Computed values

r2SCAN gives MnCo<sub>2</sub>Pt (P4/mmm) a total magnetic moment of 8.09 μB per formula unit. r2SCAN gives NiPd3 (I4/mmm) a total magnetic moment of 1.94 μB per formula unit.